formula & symmetry & functional & result \\
\hline
Fr$_3$Cu$_3$Sb$_2$ & R$\bar{3}$m, rhombohedral & r2SCAN+rVV10 & ΔE$_{hull}$ 112 meV atom⁻¹; calculated density 6.48 g/cm^3; energy of formation including the spin-orbit interaction -0.231 eV per atom \\
CsRh(SO$_4$)$_2$ & P$\bar{3}$, trigonal & r²SCAN & ΔE$_{hull}$ 0.0 meV atom⁻¹; cohesive energy of the solid 4.39 eV per atom; calculated density 3.97 g/cm^3 \\
C$_7$H$_{17}$Cl$_3$NOTa & P$\bar{1}$, triclinic & r2SCAN+rVV10 & ΔE$_{hull}$ 92 meV atom⁻¹; cohesive energy of the solid 4.27 eV per atom; calculated density 2.17 g/cm^3; energy of formation including the spin-orbit interaction -0.480 eV per atom \\
SrZn$_2$P$_2$ & I4/mmm, tetragonal & r²SCAN & ΔE$_{hull}$ 87 meV atom⁻¹; cohesive energy of the solid 3.05 eV per atom; calculated density 4.65 g/cm^3 \\